Simulation summary

With r²SCAN, we obtain for a neutral N interstitial in HfWZn4 (F-43m) (24-atom cell, from the pure elements) a defect formation energy of -0.19 eV.

With GGA-PBEsol, we obtain for a Vac_{S}[0] center (site 2 of 2) in a sheet of ZrS2Br2 (30-atom supercell, elemental reference states) a defect formation energy of 0.48 eV.

Calculations on a Vac_{Ba}[0] center (site 2 of 2) in Ba3Fe2SnO9 (#123) (30-atom supercell, elemental reference states) with r²SCAN-L (remark: doubtful: it includes the strain energy of another functional's geometry) yield a defect formation energy of 8.92 eV.

With HSE, we obtain for a Ti_{Ni}[0] center in BaTiNiP2 (#119) (25-atom supercell, elemental reference states) (remark: doubtful: it includes the strain energy of another functional's geometry) a defect formation energy of 0.62 eV.

With HSE, we obtain for neutral vanadium on the Co site (next to 8 Si) in VCo3Si5 (#119) (36-atom supercell, elemental reference states) (remark: doubtful: it includes the strain energy of another functional's geometry) a defect formation energy of 1.96 eV.

With r²SCAN, we obtain for a Vac_{Ga}[0] center in ordered In0.75Ga0.25N (#8) (μ_Ga at the Ga-rich limit) a defect formation energy of 5.61 eV.

With r²SCAN, we obtain for a neutral Ge vacancy in Cd2GeSiP4 (I-4) (Ge-rich) (remark: ends as P on Ge's site beside a vacancy of P) a defect formation energy of 2.34 eV.

With HSE, we obtain for a Vac_{H}[0] center in Ca5P3H (#193) (36-atom supercell, elemental reference states) (remark: doubtful: it includes the strain energy of another functional's geometry) a defect formation energy of 1.19 eV.

With r²SCAN, we obtain for a Vac_{Hf}[0] center in HfB12 (#225) (μ_Hf at the Hf-rich limit) a defect formation energy of 4.44 eV.

Calculations on a Nb_{Ir}[0] center in Ti3Nb3Ir2 (#155) (32-atom supercell, elemental reference states) with MS-PBEl (remark: doubtful: it includes the strain energy of another functional's geometry) yield a defect formation energy of 2.82 eV.

With GGA-PBEsol, we obtain for a Vac_{Al}[0] center (next to 6 Al and 6 Ti) in Ti4WAl2C3 (#160) (40-atom supercell, elemental reference states) a defect formation energy of 3.16 eV.

Calculations on a Vac_{N}[0] center (next to 1 In, 3 Sc and 2 Y) in Y2Sc3In3N8 (#35) (32-atom supercell, elemental reference states) with PET-OMat-S (machine-learned potential) yield a defect formation energy of 2.76 eV.